Computed values

We ran r2SCAN+D3 on blythite (Mn₅Si₃O₁₂) (remark: D3 may have made this false) and found that its total spin moment per formula unit is 0.00 μB. When MoVSe₄ (P-6m2) is calculated with r2SCAN+D3(BJ), the total spin moment per formula unit is 0.99 μB. We ran r²SCAN on Ca₂LaTaO₆ (Pc) and found that its total spin moment per formula unit is 0.00 μB. When Cs₃NaAu₄ (I-43m) is calculated with r²SCAN, the total spin moment per formula unit is 0.00 μB. We ran r2SCAN+U on CoRh₂O₄ (Pnma) and found that its total spin moment per formula unit is 0.00 μB. When mu-W₆Fe₇ is calculated with GGA-PBEsol (remark: doubtful; other calculations of this phase find no net moment), the total spin moment per formula unit is 3.82 μB. When Fe5Co3Mn2 (P4/mmm) is calculated with LDA (remark: doubtful; another spin order may be lower), the total spin moment per formula unit is 16.99 μB. We ran GGA-PBE on BiI3 (Pm-3m) and found that its total spin moment per formula unit is 0.00 μB. When LaNiAs₂ (I-4m2) is calculated with r2SCAN+rVV10, the total spin moment per formula unit is 0.00 μB. When Nb₃Pt₄Sn₄ (Pmm2) is calculated with r²SCAN, the total spin moment per formula unit is 0.00 μB. We ran r2SCAN+rVV10 on HgAsP (Pna2₁) and found that its total spin moment per formula unit is 0.00 μB. When CoNi₂Si (Fm-3m) is calculated with r²SCAN (remark: another spin order may be lower), the total spin moment per formula unit is 1.90 μB.